r2SCAN+rVV10, harmonic, at constant volume run on hexagonal Ba3Te2O9 (space group #194), element: O finished: r2SCAN harmonic phonon heat capacity at 298 K = 274 J/(mol K)